Simulation summary

Compound	Space group	Theory	Result	experiment
BaAgAs	I41md	r²SCAN+rVV10	formation energy -0.91 eV atom⁻¹	-
cubic NiO	-	revPBE	longitudinal sound speed cl 6.47 km/s; shear-wave speed 3.31 km/s; θD 520 K	longitudinal speed of sound 6.6 km/s (293 K), transverse speed of sound 3.65 km/s (298 K), Debye temperature 578 K (NaCl structure, from elastic constants, from measured elastic constants)